Calculated properties

formula  space group  functional  result
rock-salt BaO  Fm-3m  DFT-r2SCAN  unit-cell volume 173.0 Å³; number of formula units Z 4
GST (Ge2Sb2Te5)  P-1, #2  PET-MAD-S 1.6 (machine-learned potential)  unit-cell volume 285.2 Å³; number of atoms in the cell 9; volume per atom 31.68 Å³
MoSn3S2Se6  P3m1, #156  rev-vdW-DF2  unit-cell volume 287.7 Å³; number of atoms in the cell 12
gallium(III) selenide (Ga2Se3)  P6_122, #178  r²SCAN+rVV10  unit-cell volume (Z = 6) 744.3 Å³
Co3AuO6  P-1, #2  r²SCAN+U  unit-cell volume (10 atoms) 106.7 Å³; volume per atom 10.67 Å³
LaIn3  R-3m  PET-OMAD-S (machine-learned potential)  unit-cell volume (hexagonal axes, 12 atoms) 311.8 Å³
TaCo2Pd  Pmmn, #59  PET-OMat-S (machine-learned potential)  unit-cell volume 106.8 Å³; number of formula units Z 2
Ta2NbVO10  P-4m2, #115  TM  unit-cell volume (14 atoms) 192.1 Å³
YSb2  P6/mmm  revTPSS  unit-cell volume 78.96 Å³; number of atoms in the cell 3
AsTe  Fm-3m, #225  DFT-PBE  unit-cell volume (Z = 4) 209.4 Å³; volume per atom 26.18 Å³
SrAuIn  Pnma, #62  DFT-PBEsol  unit-cell volume (12 atoms) 305.6 Å³; volume per atom 25.47 Å³
MgCdTeSe  R3m, #160  r²SCAN+rVV10  unit-cell volume (hexagonal axes) 364.6 Å³; number of formula units Z 3; volume per atom 30.38 Å³
AlGa3N4  P3m1, #156  GFN1-xTB (tight binding)  unit-cell volume 102.5 Å³; number of atoms in the cell 8; volume per atom 12.82 Å³
SrCaF4  R-3m, #166  DFT-PBEsol  unit-cell volume (hexagonal axes) 262.4 Å³; number of formula units Z 3
WMo5N3  P3m1, #156  DFT-PBEsol  unit-cell volume (Z = 1) 106.0 Å³
TaNbAsSb  Imm2, #44  DFT-PBE  unit-cell volume 155.8 Å³; number of formula units Z 2; volume per atom 19.48 Å³
CoPt2Ni  R-3m, #166  PET-OMat-S (machine-learned potential)  unit-cell volume (hexagonal axes) 162.2 Å³; number of atoms in the cell 12
ZrMoN  Pmn21  DFT-HSE06  unit-cell volume (Z = 2) 81.16 Å³; volume per atom 13.53 Å³
CaGdCoNi3  R3m  DFT-r2SCAN  unit-cell volume (hexagonal axes) 277.6 Å³; number of formula units Z 3; volume per atom 15.42 Å³
Cs4TlBr6  R-3  r²SCAN+rVV10  unit-cell volume (hexagonal axes) 2761 Å³; number of formula units Z 6
CsAg3O2  P-3m1, #164  DFT-r2SCAN  unit-cell volume (6 atoms) 151.9 Å³
TiCu5  Cmmm  MACE-MPA-0 (machine-learned potential)  unit-cell volume 154.3 Å³; number of formula units Z 2
BeMgCd2Se4  P-42m  AM05  unit-cell volume (8 atoms) 197.3 Å³
yttrium disilicate (Y2Si2O7)  P2/c, #13  r²SCAN+rVV10  unit-cell volume 273.7 Å³; number of atoms in the cell 22
KAcSeS  R3m, #160  r²SCAN+rVV10  unit-cell volume (hexagonal axes, 12 atoms) 387.5 Å³; volume per atom 32.29 Å³
wurtzite mercury sulfide  -  DFT-r2SCAN  unit-cell volume 104.8 Å³; number of formula units Z 2
CsCl-type YAl  -  MACE-MPA-0 (machine-learned potential)  unit-cell volume (Z = 1) 47.72 Å³
Rb2CdThSe4  P2/m, #10  DFT-r2SCAN  unit-cell volume 252.8 Å³; number of formula units Z 1; volume per atom 31.60 Å³
Cs2PbCd2Se4  C2/m, #12  r²SCAN+rVV10  unit-cell volume 584.5 Å³; number of atoms in the cell 18; volume per atom 32.47 Å³
CaLu3  P-6m2  AM05  unit-cell volume 121.1 Å³; number of formula units Z 1
SrCdZn2Sn  Imm2  r²SCAN+rVV10+SOC  unit-cell volume 231.4 Å³; number of atoms in the cell 10
Sn2GeSe3  P-3m1, #164  DFT-r2SCAN  unit-cell volume 152.2 Å³; number of atoms in the cell 6; volume per atom 25.36 Å³